Computed values

According to r²SCAN, C49 ZrSi2 has a net magnetic moment μ of 0.00 μB per atom. At the HSE level, SrIrRhB2 in I-4m2 shows a formation enthalpy of -0.67 eV per atom. At the DD-PBE0 level, C3H7PO2 in P-1 shows a calculated band-gap energy of 7.62 eV. At the r2SCAN with HSE06 band edges level, a F-for-O substitution in Ca2Pt3O8 in R-3m (18h site at (0.15, 0.85, 0.24)) shows a zero-phonon line (ZPL) for electron capture at q = +1 of 1.46 eV. At the HSE level, MgB2O4 in C2/c shows a calculated lowest direct bandgap of 9.00 eV. At the PBEsol+DMFT level, infinite-layer PrNiO2 shows a max. long-lived d moment (PM state) of 0.730 μB and a maximum short-time (τ = 0) d-shell moment of 1.077 μB. According to GGA-PBEsol, ordered Mg0.25Zn0.75Te in R3m has a wavenumber of the lowest-lying optical phonon at the Brillouin zone centre (negative if imaginary) of 29.48 cm⁻¹. At the r²SCAN level, Ba2CaBiO5 in Cmc21 shows an unscreened intraband plasma energy of 1.62 eV, a smallest eigenvalue of the unscreened plasma frequency tensor of 0.37 eV, a first (lowest) plasmon energy of 1.17 eV, an interband transition threshold of 1.15 eV, a transparency window width above the plasmon energy of 0.00 eV and a fraction of incident sunlight absorbed by an opaque specimen of 83 %. According to r²SCAN, MgAs2O6 in P-31m (300 K) has a median heat-carrier MFP of 45 nm, a median speed of heat-carrying phonons of 4.3 km s⁻¹ and a median τph (heat carriers) of 10 ps. At the r2SCAN+rVV10 level, C12H10Br2FeN2O6 in P21/c shows a formation enthalpy of -0.43 eV per atom. At the learned potential, on a structure that it relaxed and DFT didn't level, the (105) facet of Pd2Cu3 in P4/mmm shows an E_ads of CO (MLIP energy and geometry, no DFT relaxation) of -1.41 eV. At the r2SCAN+rVV10 level, BiPtTe in Pmn21 shows a reflection dip wavelength λ_dip of 520 nm and a minimum reflectance of the dip of 51 %.